DFT results

Task: estimate the r2SCAN meta-GGA result for BiTaNb2S6 (P6_322, No. 182) (temperature: 300).
Answer: lattice thermal conductivity along the most conductive direction at 300 K (BTE, r2SCAN) 6.85 W/(m K), directionally averaged lattice thermal conductivity κl at 300 K for a monoisotopic composition (Peierls–Boltzmann equation, r2SCAN) 5.65 W/(m K), Γ_4ph/Γ_total of heat-carrying phonons at 300 K (r2SCAN, BTE) 5.7 %, cutoff MFP giving half of the total lattice thermal conductivity at 300 K by the BTE with the r2SCAN meta-GGA 42.6 nm, r2SCAN phonon thermal conductivity in the a direction at 300 K from Boltzmann transport theory 6.85 W/(m K) and κ_lat,b (300 K, BTE, r2SCAN) 6.85 W/(m K)

Q: What does r2SCAN+rVV10 give for Nb2Pd3Se8 (Pbam, No. 55)?
A: The lattice thermal conductivity along the most conductive direction at 300 K (BTE, r2SCAN) is 20.60 W/(m K).

Q: What does r2SCAN meta-GGA give for HfGeO4 (I4_1/amd, No. 141) (temperature: 300)?
A: The lattice thermal conductivity along the most conductive direction at 300 K (BTE, r2SCAN) is 14.33 W/(m K), the directionally averaged lattice thermal conductivity κl at 300 K for a monoisotopic composition (Peierls–Boltzmann equation, r2SCAN) is 13.04 W/(m K), the Γ_4ph/Γ_total of heat-carrying phonons at 300 K (r2SCAN, BTE) is 4.2 %, the cutoff MFP giving half of the total lattice thermal conductivity at 300 K by the BTE with the r2SCAN meta-GGA is 49.7 nm, the r2SCAN phonon thermal conductivity in the a direction at 300 K from Boltzmann transport theory is 12.25 W/(m K) and the κ_lat,b (300 K, BTE, r2SCAN) is 12.25 W/(m K).

Q: What does r2SCAN meta-GGA give for RhBO3 (R-3c, No. 167)?
A: The lattice thermal conductivity along the most conductive direction at 300 K (BTE, r2SCAN) is 65.61 W/(m K) and the r2SCAN isotope effect P = (κ_pure − κ_nat)/κ_nat on the lattice thermal conductivity at 300 K is 0.5 %.

Q: What does r2SCAN+rVV10 give for ZnPt3O6 (Cmmm, No. 65)?
A: The lattice thermal conductivity along the most conductive direction at 300 K (BTE, r2SCAN) is 31.38 W/(m K) and the κL enhancement of the isotopically pure crystal over natural abundance at 300 K in r2SCAN with van der Waals interactions is 1.69 %.

Task: estimate the r2SCAN meta-GGA result for scheelite-type CaMoO4 (I41/a).
Answer: lattice thermal conductivity along the most conductive direction at 300 K (BTE, r2SCAN) 3.60 W/(m K) and r2SCAN isotope effect P = (κ_pure − κ_nat)/κ_nat on the lattice thermal conductivity at 300 K 1.04 %

Q: What does r2SCAN meta-GGA give for RbGaP2 (P2_1, No. 4) (temperature: 300)?
A: The lattice thermal conductivity along the most conductive direction at 300 K (BTE, r2SCAN) is 2.71 W/(m K), the directionally averaged lattice thermal conductivity κl at 300 K for a monoisotopic composition (Peierls–Boltzmann equation, r2SCAN) is 2.22 W/(m K), the Γ_4ph/Γ_total of heat-carrying phonons at 300 K (r2SCAN, BTE) is 7.3 %, the cutoff MFP giving half of the total lattice thermal conductivity at 300 K by the BTE with the r2SCAN meta-GGA is 29.3 nm, the r2SCAN phonon thermal conductivity in the a direction at 300 K from Boltzmann transport theory is 2.70 W/(m K) and the κ_lat,b (300 K, BTE, r2SCAN) is 2.67 W/(m K).

Q: What does r2SCAN meta-GGA give for orthorhombic Sr2Si?
A: The lattice thermal conductivity along the most conductive direction at 300 K (BTE, r2SCAN) is 1.65 W/(m K).

Task: estimate the r2SCAN+rVV10 result for Mg2ZnS3 (Cmc2_1, No. 36) (temperature: 300).
Answer: lattice thermal conductivity along the most conductive direction at 300 K (BTE, r2SCAN) 15.50 W/(m K), directionally averaged lattice thermal conductivity κl at 300 K for a monoisotopic composition (Peierls–Boltzmann equation, r2SCAN) 14.46 W/(m K), Γ_4ph/Γ_total of heat-carrying phonons at 300 K (r2SCAN, BTE) 9.0 %, cutoff MFP giving half of the total lattice thermal conductivity at 300 K by the BTE with the r2SCAN meta-GGA 95.0 nm, r2SCAN phonon thermal conductivity in the a direction at 300 K from Boltzmann transport theory 12.62 W/(m K) and κ_lat,b (300 K, BTE, r2SCAN) 13.53 W/(m K)

Task: estimate the r2SCAN+rVV10 result for Cd2GeSe4 (I-4).
Answer: lattice thermal conductivity along the most conductive direction at 300 K (BTE, r2SCAN) 4.12 W/(m K)

Task: estimate the r2SCAN+rVV10 result for chalcopyrite MgSiAs2 (I-42d) (temperature: 300).
Answer: lattice thermal conductivity along the most conductive direction at 300 K (BTE, r2SCAN) 19.88 W/(m K), directionally averaged lattice thermal conductivity κl at 300 K for a monoisotopic composition (Peierls–Boltzmann equation, r2SCAN) 19.95 W/(m K), Γ_4ph/Γ_total of heat-carrying phonons at 300 K (r2SCAN, BTE) 10.9 %, cutoff MFP giving half of the total lattice thermal conductivity at 300 K by the BTE with the r2SCAN meta-GGA 217.2 nm, r2SCAN phonon thermal conductivity in the a direction at 300 K from Boltzmann transport theory 19.66 W/(m K) and κ_lat,b (300 K, BTE, r2SCAN) 19.66 W/(m K)

Task: estimate the r2SCAN meta-GGA result for BaSm2O4 (Pnma, No. 62).
Answer: lattice thermal conductivity along the most conductive direction at 300 K (BTE, r2SCAN) 6.24 W/(m K)

Q: What does r2SCAN+rVV10 give for K2TeSe3 (P21/c)?
A: The lattice thermal conductivity along the most conductive direction at 300 K (BTE, r2SCAN) is 0.82 W/(m K).

Q: What does r2SCAN meta-GGA give for InSiAsO6 (P-31c, No. 163) (temperature: 300)?
A: The lattice thermal conductivity along the most conductive direction at 300 K (BTE, r2SCAN) is 21.88 W/(m K), the directionally averaged lattice thermal conductivity κl at 300 K for a monoisotopic composition (Peierls–Boltzmann equation, r2SCAN) is 20.30 W/(m K), the Γ_4ph/Γ_total of heat-carrying phonons at 300 K (r2SCAN, BTE) is 3.8 %, the cutoff MFP giving half of the total lattice thermal conductivity at 300 K by the BTE with the r2SCAN meta-GGA is 79.5 nm, the r2SCAN phonon thermal conductivity in the a direction at 300 K from Boltzmann transport theory is 21.88 W/(m K) and the κ_lat,b (300 K, BTE, r2SCAN) is 21.88 W/(m K).

Q: What does r2SCAN+rVV10 give for Ba2CdSe3 (Pnma, No. 62)?
A: The lattice thermal conductivity along the most conductive direction at 300 K (BTE, r2SCAN) is 1.94 W/(m K).

Q: What does r2SCAN meta-GGA give for Mg3MoN4 (I-42m, No. 121) (temperature: 300)?
A: The lattice thermal conductivity along the most conductive direction at 300 K (BTE, r2SCAN) is 43.03 W/(m K), the directionally averaged lattice thermal conductivity κl at 300 K for a monoisotopic composition (Peierls–Boltzmann equation, r2SCAN) is 46.23 W/(m K), the Γ_4ph/Γ_total of heat-carrying phonons at 300 K (r2SCAN, BTE) is 2.2 %, the cutoff MFP giving half of the total lattice thermal conductivity at 300 K by the BTE with the r2SCAN meta-GGA is 114.2 nm, the r2SCAN phonon thermal conductivity in the a direction at 300 K from Boltzmann transport theory is 43.03 W/(m K) and the κ_lat,b (300 K, BTE, r2SCAN) is 43.03 W/(m K).

Task: estimate the r2SCAN meta-GGA result for Co3AlO6 (I4_1/amd, No. 141).
Answer: lattice thermal conductivity along the most conductive direction at 300 K (BTE, r2SCAN) 67.53 W/(m K)

Q: What does r2SCAN meta-GGA give for zircon ThGeO4?
A: The lattice thermal conductivity along the most conductive direction at 300 K (BTE, r2SCAN) is 12.26 W/(m K).

Task: estimate the r2SCAN+rVV10 result for Sc2GeTe4 (C2/m) (temperature: 300).
Answer: lattice thermal conductivity along the most conductive direction at 300 K (BTE, r2SCAN) 1.93 W/(m K), directionally averaged lattice thermal conductivity κl at 300 K for a monoisotopic composition (Peierls–Boltzmann equation, r2SCAN) 1.46 W/(m K), Γ_4ph/Γ_total of heat-carrying phonons at 300 K (r2SCAN, BTE) 15.0 %, cutoff MFP giving half of the total lattice thermal conductivity at 300 K by the BTE with the r2SCAN meta-GGA 17.2 nm, r2SCAN phonon thermal conductivity in the a direction at 300 K from Boltzmann transport theory 1.08 W/(m K) and κ_lat,b (300 K, BTE, r2SCAN) 1.93 W/(m K)

Task: estimate the r2SCAN meta-GGA result for AlAsO4 (Cmmm, No. 65) (temperature: 300).
Answer: lattice thermal conductivity along the most conductive direction at 300 K (BTE, r2SCAN) 68.13 W/(m K), directionally averaged lattice thermal conductivity κl at 300 K for a monoisotopic composition (Peierls–Boltzmann equation, r2SCAN) 49.62 W/(m K), Γ_4ph/Γ_total of heat-carrying phonons at 300 K (r2SCAN, BTE) 3.3 %, cutoff MFP giving half of the total lattice thermal conductivity at 300 K by the BTE with the r2SCAN meta-GGA 67.9 nm, r2SCAN phonon thermal conductivity in the a direction at 300 K from Boltzmann transport theory 53.41 W/(m K) and κ_lat,b (300 K, BTE, r2SCAN) 27.01 W/(m K)

Q: What does r2SCAN meta-GGA give for MgBe2Cl6 (I-42d, No. 122)?
A: The lattice thermal conductivity along the most conductive direction at 300 K (BTE, r2SCAN) is 1.26 W/(m K).

Q: What does r2SCAN meta-GGA give for AgZn2BO4 (I-42m, No. 121)?
A: The lattice thermal conductivity along the most conductive direction at 300 K (BTE, r2SCAN) is 7.32 W/(m K).

Q: What does r2SCAN meta-GGA give for SiBCP (R3m, No. 160) (temperature: 300)?
A: The lattice thermal conductivity along the most conductive direction at 300 K (BTE, r2SCAN) is 374.51 W/(m K), the directionally averaged lattice thermal conductivity κl at 300 K for a monoisotopic composition (Peierls–Boltzmann equation, r2SCAN) is 386.93 W/(m K), the Γ_4ph/Γ_total of heat-carrying phonons at 300 K (r2SCAN, BTE) is 2.0 %, the cutoff MFP giving half of the total lattice thermal conductivity at 300 K by the BTE with the r2SCAN meta-GGA is 323.3 nm, the r2SCAN phonon thermal conductivity in the a direction at 300 K from Boltzmann transport theory is 374.51 W/(m K) and the κ_lat,b (300 K, BTE, r2SCAN) is 374.51 W/(m K).

Task: estimate the r2SCAN+rVV10 result for Bi3ScSe6 (P21/m).
Answer: lattice thermal conductivity along the most conductive direction at 300 K (BTE, r2SCAN) 0.94 W/(m K)